Calculated properties

formula & space group & case & method & remark & result \\
\hline
Cu3Ir4Si2 (copper iridium silicide) & #164 & - & r2SCAN+SOC & - & volume 12.7 Å3/atom \\
P3112 V6C5(0001) on a Fm-3m GeTe(111) substrate & - & - & r2SCAN+rVV10 with HSE06 band edges & this method failed a lab check: a barrier's change between two metals on one substrate & Ec − EF at the interface 0.65 eV; EF − Ev at the interface -0.37 eV \\
InGa6As7 & R3m & - & GW (G0W0 from r2SCAN) & - & calculated VBM–CBM gap 1.13 eV \\
Ca2LaRuO6 (calcium lanthanum ruthenium oxide) & #7 & sodium incorporated on the calcium sublattice (Na_Ca) (6-fold site), 1 of 8 replaced & r2SCAN meta-GGA & not the ground state & cell spin magnetic moment 11 Bohr magnetons; highest spin magnetic moment among all atomic sites 1.695 Bohr magnetons \\
SrRh6SiAs3 & P-6m2 & - & r2SCAN meta-GGA & - & electron occupation of the 4d subshell per rhodium atom 8.4; mean energy of the filled rhodium 4d states measured from the Fermi level -2.95 eV; electron occupation of the 3p subshell per silicon atom 2.7; mean energy of the filled silicon 3p states measured from the Fermi level -4.79 eV; electron occupation of the 4s subshell per arsenic atom 1.6; mean energy of the filled arsenic 4s states measured from the Fermi level -12.16 eV \\
breyite (calcium metasilicate) & #2 & hydrogen interstitial (H_i) & DD-RSH-CAM & - & (1+/1-) CTL above the VBM 6.09 eV; (1+/1-) CTL below the CBM 2.78 eV \\
Ti4CuInC2 (titanium copper indium carbide) & #187 & - & r2SCAN meta-GGA & - & E_form -0.61 eV atom⁻¹ \\
YRhZn2 & Cmcm & (010) surface & r2SCAN meta-GGA & - & r2SCAN molecular adsorption energy of N2 -0.50 eV \\
Yb-Ni-Ga compound YbNiGa4 & #63 & - & r2SCAN meta-GGA & - & CIELAB lightness L* 83; CIELAB a* 0.00; b* value 1; CIE 1976 a,b chroma 1 \\
CdIn4P4Se & #160 & sheared by +1.2% between the [1-100] and [11-20] axes & r2SCAN meta-GGA & - & lowest zone-center optical phonon frequency (negative if imaginary) 32.61 cm^-1 \\
manganese(II) phosphate & #14 & - & r2SCAN+U & - & splitting between the top valence band and the next same-spin band 0.13 eV \\
MgCdSe2 (magnesium cadmium selenide) & #122 & - & r2SCAN+rVV10 & - & per-axis rms displacement of Mg atoms from equilibrium at 298 K 0.127 angstrom; per-axis rms displacement of Cd atoms from equilibrium at 298 K 0.138 angstrom; per-axis rms displacement of Se atoms from equilibrium at 298 K 0.120 angstrom \\
P4/mmm MnPt(110)/P21/c SrNb2O6(010) junction & - & - & r2SCAN+rVV10 & - & shortest distance across the interface 1.90 angstrom; dipole potential step across the interface 0.85 eV \\
K2LiGaF6 & Fm-3m & Li vacancy & HSE06 hybrid DFT & further charges may be stable & (0/1-) CTL above the VBM 0.88 eV; (0/1-) CTL below the CBM 8.15 eV \\
MgMnSe2 (magnesium manganese selenide) & #160 & - & r2SCAN+rVV10 & - & energy above hull (E_hull) 33 meV per atom; cohesive energy of the solid 3.84 eV atom⁻¹; ρ 3.88 g/cm³ \\
a-Y18.1Zr11.3Al8.3O62.3 & - & - & r2SCAN meta-GGA & a learned potential made the glass & static relative permittivity 17.921 \\
Bi3ScS6 (bismuth scandium sulfide) & #148 & - & HSE06 with spin–orbit coupling & - & undoped Seebeck coefficient α at 900 K (scattering rate ∝ DOS) -368 μV/K \\
C13H9Cl2NO3S & #2 & - & r2SCAN+rVV10 & - & mean Bader effective charge QB of C 0.11 e; mean Bader effective charge QB of H 0.14 e; mean Bader effective charge QB of O -1.32 e; mean Bader effective charge QB of N -1.44 e; mean Bader effective charge QB of S 3.15 e; mean Bader effective charge QB of Cl -0.23 e \\
BaCuV2O7 & Pnma & (100) surface, ending in O over O and V & r2SCAN meta-GGA & - & sphere-integrated magnetisation of the outermost copper atoms 0.65 Bohr magnetons \\
ε-triiron nitride & - & - & PBEsol+DMFT & - & calculated VBM–CBM gap 0.00 eV \\
Zr-Ni-Au-Zn compound Zr3NiAu2Zn3 & #189 & - & r2SCAN meta-GGA & - & ρ × λ (worst axis) 41.7 ×10⁻¹⁶ Ω m² \\
K2HgSnTe2Se2 & #42 & - & r2SCAN with spin–orbit coupling & - & valence-band spin-splitting energy 9 meV; energy separation of the spin-split conduction bands 4 meV; spin-splitting coefficient αCB 0.24 eV Å \\
Cs4Zn5W6O25 (cesium zinc tungsten oxide) & #146 & - & r2SCAN meta-GGA & - & ρ 4.82 g/cm³; E_compound − E_competing phases 92 meV per atom; cohesive energy of the solid 5.34 eV atom⁻¹ \\
HfV2F8 (hafnium vanadium fluoride) & #12 & - & r2SCAN+U & - & me*[001] 1.7 m₀; electron mass parallel to the b-axis 2.2 m₀; electron effective mass perpendicular to the bc plane 28 m₀ \\
Pm-3m BaSnO3(100) on I-42d MgGeP2(001) & - & - & r2SCAN+rVV10 with HSE06 band edges & - & Ev(BaSnO3) - Ev(MgGeP2) -2.27 eV; Ec(BaSnO3) - Ec(MgGeP2) -1.77 eV \\
Ta3ReS6Se2 & #44 & (010) plane strained biaxially by +1.5% & r2SCAN+D3(BJ) & - & largest Ta–ligand distance in the first coordination shell 2.582 angstrom; out-of-plane strain normal to (010) -0.788 % \\
Gd15TiO24 & C2 & - & r2SCANh & - & energy gap at the r²SCANh level 1.83 eV; Eg,dir − Eg (r2SCANh) 0.18 eV \\
Ni3V(PO4)4 & Pm & - & HSE06 hybrid DFT & - & largest sphere-integrated Ni moment magnitude 1.71 Bohr magnetons; largest sphere-integrated O moment magnitude 0.19 Bohr magnetons \\
lanthanum lutetium oxide & #156 & - & PET-OMat-S (machine-learned potential) & - & volume 14.7 Å3/atom \\
Ba-Pt-Ga compound Ba4Pt2Ga3 & #12 & - & r2SCAN meta-GGA & - & ρ × λ (worst axis) 49.7 ×10⁻¹⁶ Ω m² \\
Pr-Pd-Cd compound PrPdCd & #189 & - & r2SCAN meta-GGA & - & unscreened free-carrier plasma energy ħω_p 3.39 eV; lowest principal unscreened plasma frequency 2.94 eV; ħω of the lowest plasmon 10.47 eV; quasi-static Q_LSPR (−ε1/ε2) at 633 nm 0.23; solar absorptance at zero transmittance 40 %; T_lum (film thickness 10 nm) 32 % \\
Zn5InGe (zinc indium germanide) & #123 & - & DFT (PBEsol) & - & density of electronic states g(E) within roughly 0.2 eV on either side of the Fermi level 0.335 states/eV per atom \\